Calculated properties

Compound	Space group	Method	Unit cell volume (hexagonal axes) [Å³]	Number of formula units Z
TlSnCl3	R3c	r²SCAN	1036	6